First-principles data

YCuZn (P-62m)
functional: r²SCAN
4d-projected electron count per Y site in the occupied bands: 2.4
EF-referenced center of mass of the occupied Y 4d partial DOS: -2.02 eV
3d-projected electron count per Cu site in the occupied bands: 9.7
EF-referenced center of mass of the occupied Cu 3d partial DOS: -3.34 eV
3d-projected electron count per Zn site in the occupied bands: 10
EF-referenced center of mass of the occupied Zn 3d partial DOS: -7.18 eV